Calculated properties

orthorhombic Sr$_2$Sn (space group Pnma, orthorhombic)
functional: PBEsol
volume of the conventional unit cell (12 atoms): 439.6 Å³

MgZn4O5 (space group R3m)
functional: SevenNet-0 (machine-learned potential)
volume of the conventional unit cell (hexagonal axes): 371.7 Å³
number of formula units Z: 3

tetragonal CsCuC$_2$ (space group P4/mmm, tetragonal)
functional: r²SCAN+D3(BJ)
volume of the conventional unit cell: 111.1 Å³
number of formula units Z: 1

hexagonal BaAgBi (space group P6$_3$/mmc, hexagonal)
functional: optB88-vdW
volume of the conventional unit cell: 209.0 Å³
number of formula units Z: 2